DFT results

kyanite (Al2SiO5) in P-1, Al-on-Si antisite, Wyckoff position 2i (0.31, 0.29, 0.67), at the chemical potential limit that most favours the defect
functional: r²SCAN with HSE06 band edges
remark: further charges may be stable
ΔH_f (E_F = E_VBM + E_g/2): -0.29 eV

K2NaInAs2 in C2/c, neutral Na interstitial, supercell size: 24 atoms, reference: pure elements
functional: DFT (PBEsol)
formation energy: 0.99 eV

PdCoO2(01-12) grown on ScAlN2(010) [wurtzite (10-10)]
functional: r²SCAN+rVV10
remark: this method failed a lab check: work of separation
work of separation: 1.69 J m⁻²

Co3S4 in Fd-3m, at 300 K
functional: DFT (r2SCAN)
median mean free path of heat-carrying phonons: 170 nm
median speed of heat-carrying phonons: 3.5 km/s
τ_median of heat-conducting phonons: 40 ps

C22H24CoN4O8 in P-1
functional: r²SCAN+rVV10
computed direct gap E_g^dir: 1.82 eV

Co4NiRh in P-6
functional: DFT (r2SCAN)
V/N: 11.3 Å^3/atom

C9H18Cu2N7 in P-1
functional: r²SCAN+rVV10 shifted to the HSE06 gap
direct optical absorption onset E_onset at 1 μm⁻¹: 3.62 eV
computed absorption onset relative to the band gap: 0.06 eV
direct optical absorption onset E_onset at 10 μm⁻¹: 5.73 eV
direct absorption coefficient at 589 nm: 0.00 per μm
η_max of an ideal 0.5 μm thick solar cell (direct transitions only): 0.6 %

ZrPd3 in I4/mmm
functional: DFT (PBEsol)
Debye temperature from elastic constants: 359.2 K

BaZnMnF7 in P21/c
functional: r²SCAN+U
first-neighbor distance r(Mn–F): 1.82 Å
first-neighbor distance r(Zn–F): 1.91 Å
first-neighbor distance r(Ba–F): 2.61 Å

TaIrSi in F-43m
functional: MN12-L
average electron effective mass: 0.26 mₑ

YMgZn2Ga2 in P-3m1
functional: DFT (r2SCAN)
mean Bader charge on yttrium atoms: 1.59 e
mean Bader charge on magnesium atoms: 1.58 e
mean Bader charge on zinc atoms: -0.63 e
mean Bader charge on gallium atoms: -0.95 e

Ti3NbFe in C2/m
functional: DFT (r2SCAN)
C11: 209 GPa
C12: 88.5 GPa
C13: 99.5 GPa
C22: 191 GPa
C23: 90.1 GPa
C33: 180 GPa

CaCO3(21-34) grown on cubic LaAlO3(110)
functional: r²SCAN+rVV10
work of separation: 1.08 J m⁻²
shortest interfacial contact distance: 2.11 Å
dipole potential step across the interface: -0.21 eV

K3SbS4 in Cmc21
functional: r²SCAN+rVV10 and r²SCAN
main Raman peak position: 354 cm-1
% of total integrated Raman intensity in the dominant peak: 44
scattering efficiency of the strongest Raman line: 890 ×10⁻⁹ per cm per sr
differential Raman cross section per unit volume summed over all lines: 2000 ×10⁻⁹ per cm per sr
directionally averaged high-frequency permittivity: 3.71

Ag2HfO3 in R3c
functional: DFT (r2SCAN)
E_form: -1.96 eV/atom

Ca3Zn3Cd in Imm2
functional: DFT (PBEsol)
V/N: 24.4 Å^3/atom

BaCaAlF7 in P2/c
functional: DFT (r2SCAN)
average electron effective mass: 0.55 mₑ

BaPt3Ag2 in P6/mmm
functional: DFT (r2SCAN)
remark: metallic, and in good metals electrons carry most of the heat
bulk modulus divided by modulus of rigidity: 2.39
longitudinal acoustic velocity: 3.87 km/s
transverse acoustic velocity: 2.01 km/s
average sound velocity: 2.25 km/s
Debye temperature (Θ_D): 246 K
κ_min: 0.59 W/mK

AsOF in Cc
functional: r²SCAN and r²SCAN+rVV10
remark: signs depend on the cell's orientation
electronic term of the EO tensor element r11: -0.97 pm/V
electronic term of the EO tensor element r62: 0.30 pm/V
electronic term of the EO tensor element r33: 0.01 pm/V
electronic term of the EO tensor element r53: -0.15 pm/V
electronic term of the EO tensor element r23: 0.33 pm/V
electronic term of the EO tensor element r42: 0.27 pm/V

Hf2CoIr in P4/mmm
functional: r²SCAN with spin–orbit coupling
Co orbital moment for magnetization along the c axis: 0.072 μB
μ_orb of Co (spins ∥ a): 0.072 μB

NiPt in Cmm2
functional: DFT (r2SCAN)
absolute value of the spin moment μ_S at the Pt site (SOC included): 0.28 μB
total spin moment (SOC included): 1.15 μB per formula unit

InTeSe in P21/c
functional: r²SCAN+rVV10 and r²SCAN
hole Fröhlich coupling constant: 0.813
hole-polaron binding energy E_b: 12 meV
average ħω_LO: 14 meV

Na2BaSiSe4 in I-42m
functional: DFT (PBEsol)
lowest zone-centre optic mode frequency (negative when imaginary): 56.33 cm-1
average ε_∞: 5.117
mean long-wavelength refractive index: 2.262
extraordinary minus ordinary refractive index: 0.064

GdZnTl in P63/mmc
functional: DFT (r2SCAN)
per-atom electron population of the occupied Gd(5d) states: 2.3
DOS-weighted average of E − E_F over occupied Gd 5d states: -2.25 eV
per-atom electron population of the occupied Gd(4f) states: 7.0
DOS-weighted average of E − E_F over occupied Gd 4f states: -5.82 eV
per-atom electron population of the occupied Zn(3d) states: 9.9
DOS-weighted average of E − E_F over occupied Zn 3d states: -7.56 eV

Nb6IrSb in Pm-3, 121Sb Mössbauer spectrum
functional: DFT (r2SCAN)
Sb isomer shift δ (vs. InSb): 3.09 mm/s
Sb quadrupole coupling constant: 0.00 mm/s

Y2Mn3RuGe4 in P-4m2
functional: DFT (r2SCAN)
d ln μ/d ln V of the magnetic moment μ: 0.72
bulk modulus (K): 104 GPa

zinc-blende Sn0.5Si0.5, temperature: 300
functional: r²SCAN+rVV10
max. principal κ_L (300 K, BTE, r2SCAN): 79.50 W/mK
isotropic average of the lattice thermal conductivity tensor at 300 K without isotopic disorder (phonon Boltzmann equation, r2SCAN meta-GGA): 100.85 W/mK
4-phonon to total scattering rate ratio for heat-carrying modes (phonon BTE, r2SCAN, 300 K): 17.4 %
mean free path above which phonons carry half of the heat at 300 K (Boltzmann transport, r²SCAN): 763.9 nm
r2SCAN phonon thermal conductivity in the a direction at 300 K from Boltzmann transport theory: 79.50 W/mK
lattice thermal cond. κ_latt ∥ b (T = 300 K, r2SCAN, Boltzmann eq.): 79.50 W/mK

AgGeBO4 in I-4
functional: DFT (r2SCAN)
max. polar LO freq.: 1037 cm-1

Sr4MgRe2O12 in R-3m
functional: DFT (r2SCAN)
m_e* in the ab plane: 1.4 mₑ
electron effective mass along the c axis: 3.5 mₑ

CsLi2(OH)3 in P21/m
functional: DFT (r2SCAN)
effective hole mass 8° away from the [10−1] direction: 4.7 mₑ
effective hole mass 8° away from the [101] direction: 5.9 mₑ
hole effective mass along [010]: 15 mₑ

La3As2S in Immm
functional: r²SCAN+rVV10
G-modulus: 45.3 GPa
Young's modulus E: 113 GPa
Poisson ratio (ν): 0.25
density ρ: 5.91 g/cc
bulk modulus (K): 76.5 GPa
universal anisotropy index A^U: 1.1

Si3As4 in P21/m
functional: DFT (r2SCAN)
magnetic moment: 0.00 μ_B/atom